Simulation summary

| Formula | Symmetry | Case | Theory | Calculated band gap [eV] |
|---|---|---|---|---|
| Ti4VPd3 | P4/mmm, #123 | (1 1 0) facet, thickness t = 6.1 Å | HSE06 | 0.00 |
| MgIn4GeSe8 | R3m | - | HSE06 | 0.00 |
| Zn22Be3S24 | P1, #1 | - | HSE06 | 2.90 |
| Rb3TlAc2O6 | C2/m | - | HSE06 | 2.72 |
| HfSn2S5Se | P3m1 | - | HSE06+D3(BJ) | 1.21 |
| WCoP | P-62m, #189 | - | TPSS | 0.00 |
| Na2PTe3 | C2/m, #12 | - | r²SCAN+rVV10 | 1.08 |
| In2Al3Sb5 | I-4m2 | - | HSE06 | 1.43 |
| NaEuHfNbO6 | F-43m, #216 | - | HSE06 | 1.57 |
| Rb3Li2HgF9 | P-3m1, #164 | - | HSE06 | 1.48 |
| CaFeSi2O6 | C2/c | - | r²SCAN+rVV10 | 1.06 |
| Zr3CN | R32, #155 | - | LDA | 0.00 |